Computed values

At the PET-OMat, harmonic, at constant volume, on a structure that the potential relaxed and DFT didn't level, Ba2CoInO5 (Imma) shows a constant-volume heat capacity CV at 298 K (MLIP, harmonic approximation) of 193.5 J/(mol K). At the a learned potential, harmonic, at constant volume, on a structure that the potential relaxed and DFT didn't level, HfAu2Cl4F2 (Fmmm) shows a constant-volume heat capacity CV at 298 K (MLIP, harmonic approximation) of 204.3 J/(mol K). According to a learned potential, harmonic, at constant volume, on a structure that the potential relaxed and DFT didn't, Na5CsS3 (P-3m1) has a constant-volume heat capacity CV at 298 K (MLIP, harmonic approximation) of 212.4 J/(mol K). At the PET-OMAD, harmonic, at constant volume, on a structure that the potential relaxed and DFT didn't level, SnBa3O (P6_3/m) (element: Ba) shows a constant-volume heat capacity CV at 298 K (MLIP, harmonic approximation) of 121.0 J/(mol K). According to a learned potential, harmonic, at constant volume, on a structure that the potential relaxed and DFT didn't, HgOH2Cl2 (P21) has a constant-volume heat capacity CV at 298 K (MLIP, harmonic approximation) of 107.4 J/(mol K). According to a learned potential, harmonic, at constant volume, on a structure that the potential relaxed and DFT didn't, AuSr2As (Fm-3m) (element: Sr) has a constant-volume heat capacity CV at 298 K (MLIP, harmonic approximation) of 97.6 J/(mol K). According to a learned potential, harmonic, at constant volume, on a structure that the potential relaxed and DFT didn't, Sr2Pt2Al (Immm) has a constant-volume heat capacity CV at 298 K (MLIP, harmonic approximation) of 119.5 J/(mol K). According to a learned potential, harmonic, at constant volume, on a structure that the potential relaxed and DFT didn't, LiH3SeO5 (P1) has a constant-volume heat capacity CV at 298 K (MLIP, harmonic approximation) of 138 J/(mol K).